First-principles data

We ran r2SCAN+rVV10 on Hg8Te7Se (space group F-43m) and found that its conventional cell volume is 2180 Å³ and its number of formula units Z is 4.

When cubic AlGaPt (space group F-43m, no. 216) is calculated with r2SCAN, the conventional cell volume (12 atoms) is 206.9 Å³.

When monoclinic Ni2CoSe4 (space group C2/m, no. 12) is calculated with MACE-MPA-0 (machine-learned potential), the conventional cell volume (Z = 2) is 232.8 Å³.

When 2H-copper gallium oxide is calculated with PBE, the conventional cell volume is 90.85 Å³, the number of formula units Z is 2 and the volume per atom is 11.36 Å³.